First-principles data

Within DFT (PBEsol), Pt4CoAl5 [P4/mmm] is found to have a unit-cell volume (Z = 1) of 137.5 Å³ and a volume per atom of 13.75 Å³.

Within DFT (PBE), Pr2Ni3Sn6 [I4mm] is found to have a unit-cell volume (Z = 2) of 508.2 Å³.

Within r2SCAN meta-GGA, KPF6 [R-3] is found to have a unit-cell volume (hexagonal axes) of 310.6 Å³ and a number of formula units Z of 3.

tetragonal spinel CuRh2O4 was studied in r2SCAN meta-GGA, where its unit-cell volume equals 304.6 Å³ and its number of formula units Z equals 4.

Zn4P6N12S [I-43m] was studied in r2SCAN meta-GGA, where its unit-cell volume equals 544.9 Å³ and its number of atoms in the cell equals 46.

Within r2SCAN meta-GGA, CoNi2Si6 [Fmmm] is found to have a unit-cell volume (36 atoms) of 457.0 Å³ and a volume per atom of 12.70 Å³.

Within HSE06 hybrid DFT, Sc3Ni6ZnIn2 [Immm] is found to have a unit-cell volume (Z = 2) of 351.8 Å³.

TaWTe8 [P422] was studied in PET-OMat-S (machine-learned potential), where its unit-cell volume equals 298.9 Å³ and its number of atoms in the cell equals 10.

Within SevenNet-0 (machine-learned potential), NaPb2O6I [Fm-3m] is found to have a unit-cell volume (Z = 4) of 570.5 Å³.

Pb2Ge5SeTe6 [R3m] was studied in MACE-MPA-0 (machine-learned potential), where its unit-cell volume (hexagonal axes, 42 atoms) equals 1252 Å³ and its volume per atom equals 29.81 Å³.

Sc4AgNi2Hg [R-3m] was studied in PET-OMat-S (machine-learned potential), where its unit-cell volume (hexagonal axes) equals 444.2 Å³ and its number of atoms in the cell equals 24.

Ga8P7Sb [I-42m] was studied in r2SCAN meta-GGA, where its unit-cell volume (32 atoms) equals 677.9 Å³.

W2MoN5 [Cm] was studied in r2SCAN meta-GGA, where its unit-cell volume (Z = 12) equals 997.4 Å³.

Within DFT (PBEsol), BaAg2Sn3 [P6/mmm] is found to have a unit-cell volume (Z = 1) of 156.7 Å³ and a volume per atom of 26.11 Å³.

Within r2SCAN meta-GGA, TaNb2B3O12 [I41/amd] is found to have a unit-cell volume (Z = 4) of 637.9 Å³.

Within HSE06+D3(BJ), ZrTaSeTe3 [P3m1] is found to have a unit-cell volume (6 atoms) of 148.8 Å³.